Calculated properties

crystal & space group & theory & result \\
\hline
Ti2NiRh & P4/mmm & r²SCAN & Poisson ratio 0.39; density 7.61 g/cm³; hydrostatic bulk modulus 182 GPa \\
tetragonal Mg₄Au₅In & P4/mmm, #123 & r²SCAN & Poisson ratio 0.40; density 11 g/cm³; hydrostatic bulk modulus 88.7 GPa; longitudinal sound speed 3.21 km/s \\